{"formula": "tetragonal MoAlSr2O6", "sg": "#139", "xc": "r²SCAN+U", "highest phonon frequency ω_max [cm⁻¹]": 852, "average phonon frequency [cm⁻¹]": 345, "Debye temperature from the mean phonon frequency [K]": 662, "largest phonon band gap [cm⁻¹]": 44, "zero-point energy [meV per atom]": 64.2, "specific heat cv at 298 K [kJ/(kg K)]": 0.492}
{"formula": "I4/mmm BaO2(001) on Fm-3m KH(100)", "xc": "r²SCAN+rVV10 with HSE06 band edges", "barrier height for holes going from BaO2 to KH [eV]": -0.17, "barrier height for electrons going from KH to BaO2 [eV]": -0.82}
{"formula": "cubic InBaO3", "sg": "#221", "xc": "r2SCAN", "volume [Å³/atom]": 15.1}
{"formula": "tetragonal AgIr3Y4", "sg": "#123", "xc": "r2SCAN", "formation energy from the elements [eV per atom]": -0.74}
{"formula": "tetragonal SnAu2Sr5", "sg": "#140", "xc": "r2SCAN", "B0 [GPa]": 31}
{"formula": "rhombohedral Al9Mg2La", "sg": "#166", "xc": "r2SCAN", "unscreened Drude plasma energy [eV]": 5.71, "lowest plasmon energy [eV]": 14.06, "−Re(ε)/Im(ε) at a wavelength of 633 nm": 0.80, "solar absorptance at zero transmittance [%]": 22, "daylight transmittance of a 10 nm film [%]": 12, "bandwidth of hyperbolic dispersion [eV]": 0.00}
{"formula": "hexagonal palladium(II) selenide (PdSe)", "sg": "#186", "xc": "PET-OMat-S (machine-learned potential)", "remark": "doubtful: it includes the strain energy of another functional's geometry", "formation energy from the elements [eV per atom]": -0.11}
{"formula": "amorphous tin indium zinc oxide (Sn0.45In0.42Zn0.13O1.66)", "xc": "r²SCAN+rVV10", "remark": "a learned potential made the glass", "high-frequency relative permittivity (ε∞)": 4.42, "static dielectric constant ε0": 17.0}
{"formula": "orthorhombic AuYC2", "sg": "#38", "xc": "HISS", "theoretical electronic band gap [eV]": 0.00}
{"formula": "orthorhombic CaTiO3(001)/cubic GaP(110)", "xc": "r²SCAN+rVV10", "interface separation energy [J/m^2]": 1.25, "smallest cross-interface atomic separation [Å]": 1.98, "dipole-induced potential shift at the interface [eV]": -1.84}
{"formula": "tetragonal AlPd4NiAs", "sg": "#123", "xc": "r2SCAN", "number of electrons in occupied 4s states per As atom": 1.6, "DOS-weighted average of E − EF over occupied As 4s states [eV]": -12.27, "number of electrons in occupied 4p states per As atom": 3.5, "DOS-weighted average of E − EF over occupied As 4p states [eV]": -4.71}
{"formula": "monoclinic CmB3O6", "sg": "#15", "xc": "r2SCAN", "formation energy from the elements [eV per atom]": -2.90}
{"formula": "defect chalcopyrite HgAl2Se4", "sg": "I-4", "case": "Se vacancy, in the growth that favours it most", "xc": "r²SCAN with HSE06 band edges", "defect formation energy at mid-gap [eV]": 1.69}
{"formula": "tetragonal Ni3Sb", "sg": "#139", "xc": "r2SCAN", "B0 [GPa]": 187}
{"formula": "C15H8ClFO2", "sg": "P-1", "xc": "r²SCAN+rVV10", "C44 [GPa]": 7.7, "C55 [GPa]": 4.5, "C66 [GPa]": 2.8, "C14 [GPa]": -0.1, "C15 [GPa]": -0.5, "C16 [GPa]": 1.6}
{"formula": "AgNb2F12", "sg": "P-1", "xc": "r²SCAN+rVV10", "C45 [GPa]": -2.1, "C46 [GPa]": -0.8, "C56 [GPa]": -2.9}
{"formula": "triclinic SnIn5Sb3Te", "sg": "#1", "case": "(1-11) surface, top layer 2 In (out of 5 In), then SnSb3Te", "xc": "r²SCAN+rVV10", "vacuum work function [eV]": 4.32}
{"formula": "monoclinic Ga5GeBiAs3", "sg": "#8", "case": "(31-1) surface", "xc": "r2SCAN", "surface energy [J/m^2]": 0.65}
{"formula": "R-3m Bi2GeTe4(0001) on Fm-3m Cs2SnCl6(111)", "xc": "r²SCAN+rVV10", "interface separation energy [J/m^2]": 0.198, "smallest cross-interface atomic separation [Å]": 3.71, "dipole-induced potential shift at the interface [eV]": 0.187}
{"formula": "orthorhombic LaAsTe(100)/rhombohedral AlF3(10-11)", "xc": "r²SCAN+rVV10", "interface separation energy [J/m^2]": 0.68, "smallest cross-interface atomic separation [Å]": 2.57, "dipole-induced potential shift at the interface [eV]": -2.49}
{"formula": "Ca2Zn2SeS3", "sg": "C2", "xc": "PBEsol", "wavenumber of the lowest-lying optical phonon at the Brillouin zone centre (negative if imaginary) [cm⁻¹]": 69.79, "mean clamped-ion dielectric constant": 5.977, "mean long-wavelength refractive index": 2.445}
{"formula": "rhombohedral Ga2Co15Sm2", "sg": "#166", "xc": "r2SCAN", "volume [Å³/atom]": 13.1}
{"formula": "YTi2Rh3", "sg": "P4/mmm", "xc": "r2SCAN", "remark": "metallic, and in good metals electrons carry most of the heat", "electron thermal conductivity ke at 300 K (WF law) [W/m-K]": 15, "ratio of bulk to shear moduli (K/G)": 2.94, "longitudinal sound velocity [km/s]": 5.31, "shear wave velocity [km/s]": 2.57, "Debye-averaged speed of sound [km/s]": 2.89, "θD [K]": 338, "κL,min [W/m-K]": 0.90}
{"formula": "Ti2InAlC", "sg": "P4/mmm", "xc": "PBEsol", "volume [Å³/atom]": 14.5}